r2SCAN run on Hf2VPt (P4/mmm) finished: volume of the unit cell (Z = 1) = 70.69 Å³, volume per atom = 17.67 Å³
r2SCAN run on Ba3Ta4O12 (P4/mmm) finished: volume of the unit cell = 264.9 Å³, number of atoms in the cell = 19